Computed values

| formula | space group | case | method | remark | mean Fermi speed [10⁵ m/s] |
|---|---|---|---|---|---|
| AgPd₂Sn | P4/mmm | in the unit cell of Au₂AgSn | DFT-HSE06 | doubtful | 9.052 |